Computed values

intermetallic MgRh6Pt (C2/m), at 5 GPa by r2SCAN → first-shell Rh bond distance (max.) 2.738 Å, ΔV/V0 -1.996 %